DFT results

We ran r2SCAN with HSE06 band edges on O vacancy in Y6TeO12 in R-3 (site 18f at 0.03 0.22 0.4, in the growth that favours it most) and found that its E_form at the VBM (q = +2) is -3.02 eV.